{"compound": "Ni13Pd2", "space_group": "P-1", "system": "interstitial O", "method": "r2SCAN meta-GGA", "binding energy of a single interstitial O atom [eV]": 0.88, "ΔV on adding one O atom [Å³]": 11.8, "difference in total cell magnetic moment (with minus without one interstitial O atom) [μ_B]": 0.43}
{"compound": "Nb6GeTe", "space_group": "No. 200", "system": "interstitial oxygen", "method": "r2SCAN meta-GGA", "remark": "in a cell of 16 atoms", "binding energy of a single interstitial O atom [eV]": 2.28, "ΔV on adding one O atom [Å³]": 11.5}